Computed values

Q: What does r2SCAN give for Pd8Zn2Se (Immm)?
A: The atomic volume is 15 Å³ per atom.